CHGNet 0.3.0 (machine-learned potential) gives zinc-blende ZnTe a cell volume of 237.4 Å³ and a number of formula units Z of 4.
DFT (PBEsol) predicts that Mg3GaO (magnesium gallium oxide) (Pm-3m) has a volume of the conventional unit cell (Z = 1) of 76.35 Å³.
r²SCAN+rVV10 predicts that AlP3N3HBr4Cl6 (P-1) has a unit cell volume (36 atoms) of 879.8 Å³.
BLYP gives rutile-type magnesium hydride a unit cell volume of 62.16 Å³, a number of atoms in the cell of 6 and a volume per atom of 10.36 Å³.